DFT results

1. Fe4Ni5Pt2 [C2/m]: r²SCAN Pt-projected spin moment magnitude from a calculation with spin-orbit coupling 0.33 μ_B, net spin magnetic moment including spin–orbit interaction 16.19 μB per formula unit
2. C4H16Cl4FeN2 [P21/c, #14], 2 GPa: HISS net magnetization 0.1 μB per atom
3. ZnIn2S2Se2 [P1, #1], 8 GPa: r²SCAN theoretical bandgap energy 1.8 eV
4. Sc2SiTe [R-3m, #166]: HSE theoretical band gap with SOC 0.00 eV
5. UCoAs2 [P4/nmm]: r²SCAN CIELAB lightness L* 75, a* value 4, b* coordinate in CIELAB colour space -2, C* (CIELAB color) 5
6. Ba-Mg-Sn compound BaMgSn [Pnma, #62], T/K = 600: r²SCAN frequency below which phonons contribute 50% of κ_L in 100 nm grains 46 cm^-1, frequency below which phonons contribute 90% of κ_L in 100 nm grains 80 cm^-1
7. Ni3(P2O7)2 [P1]: r²SCAN+U valence-band separation E_v1 − E_v2 within the VBM spin channel 0.04 eV
8. hafnium tin telluride (HfSnTe2) [P4mm, #99]: optB88-vdW (remark: doubtful: the cell and its end members may not have kept one structure) HfTe–SnTe mixing energy (P4/nmm endmembers as reference) 236.4 meV per atom